Within r2SCAN, Mn₂VO₄ (Cm) is found to have a cell volume of 308.6 Å³ and a number of formula units Z of 4.

HfZrMoN₂ (R3m) was studied in LDA, where its unit cell volume (hexagonal axes) equals 188.5 Å³, its number of atoms in the cell equals 15 and its volume per atom equals 12.57 Å³.